MACE-MPA-0 (machine-learned potential) run on Pb5Hg2Se2Te5 in R3m, #160 finished: minimum optical phonon frequency ω_min at the Γ point (imaginary modes negative) = -26.91 1/cm